We ran PET-OMAD-S (machine-learned potential) on BaCuZnIn (R3m) and found that its conventional cell volume (hexagonal axes, 12 atoms) is 305.8 Å³.
We ran r2SCAN+U on K3Cu2VCl9 (P-3m1) and found that its unit cell volume (Z = 1) is 349.1 Å³.
We ran r2SCAN+U+rVV10 on AgCuCl4 (C2/c) and found that its unit cell volume is 553.2 Å³, its number of formula units Z is 4 and its volume per atom is 23.05 Å³.
When MgZr2Cu (P4mm) is calculated with DFT (PBEsol), the cell volume V is 77.06 Å³ and the number of atoms in the cell is 4.
We ran GFN1-xTB (tight binding) on Ga3AlO6 (R-3) and found that its cell volume (hexagonal axes, 60 atoms) is 620.2 Å³.
When theta-Ni2Si (P63/mmc) is calculated with r2SCAN meta-GGA, the cell volume V (6 atoms) is 63.93 Å³ and the volume per atom is 10.66 Å³.
When Na2MnN2 (Ibam) is calculated with r2SCAN meta-GGA, the volume of the conventional unit cell (20 atoms) is 259.6 Å³.
When SnPbI4 (P2/m) is calculated with rev-vdW-DF2, the volume of the conventional unit cell is 251.3 Å³, the number of atoms in the cell is 6 and the volume per atom is 41.88 Å³.
When W2Ti2S7Se (P3m1) is calculated with GFN1-xTB (tight binding) (remark: doubtful: it relaxed to a cell whose proportions differ from the given one's by over 8%), the volume of the unit cell is 205.0 Å³ and the number of formula units Z is 1.
When Ge2Bi2Te5 (Cm) is calculated with vdW-DF, the conventional cell volume (18 atoms) is 660.2 Å³ and the volume per atom is 36.68 Å³.
We ran BEEF-vdW on PbGe3Te4 (R3m) and found that its volume of the conventional unit cell (hexagonal axes, Z = 3) is 789.2 Å³.
When Ni3In2Sn (P6/mmm) is calculated with r2SCAN+rVV10, the cell volume is 100.6 Å³ and the number of formula units Z is 1.
When Sc12Fe6Sb (Im-3) is calculated with r2SCAN meta-GGA, the volume of the unit cell is 752.8 Å³ and the number of formula units Z is 2.
We ran r2SCAN meta-GGA on CrAl3 (I4/mmm) and found that its conventional cell volume (Z = 2) is 117.6 Å³.
We ran r2SCAN meta-GGA on BaNiTe3 (P2_1/m) and found that its cell volume V is 2566 Å³ and its number of formula units Z is 16.
When Hf2ZrSi3N8 (P1) is calculated with MACE-MPA-0 (machine-learned potential), the cell volume V (Z = 1) is 164.0 Å³.
We ran r2SCAN meta-GGA on GeN (P2_1/m) and found that its conventional cell volume (Z = 40) is 1087 Å³.
We ran r2SCAN meta-GGA on Pt2GaSi (P2_1/m) and found that its unit cell volume is 123.7 Å³ and its number of atoms in the cell is 8.
We ran SevenNet-0 (machine-learned potential) on SrNbO3 (Pnma) and found that its cell volume is 271.5 Å³ and its number of atoms in the cell is 20.
We ran PET-OMat-S (machine-learned potential) on SrPtGa2 (R-3m) and found that its volume of the conventional unit cell (hexagonal axes) is 272.8 Å³ and its number of formula units Z is 3.
We ran SCAN on Cs2W3O9(TeO3) (P6_3) and found that its conventional cell volume (36 atoms) is 580.3 Å³.
We ran PBE+D3(BJ) on orthorhombic SiP2 (Pbam) and found that its unit cell volume is 451.4 Å³ and its number of atoms in the cell is 24.
When Ni2GaS4 (Fd-3m) is calculated with DFT-LDA, the unit cell volume is 875.7 Å³ and the number of atoms in the cell is 56.
When PdTe3Se2 (P2/m) is calculated with PET-OMAD-S (machine-learned potential), the unit-cell volume is 155.6 Å³ and the number of formula units Z is 1.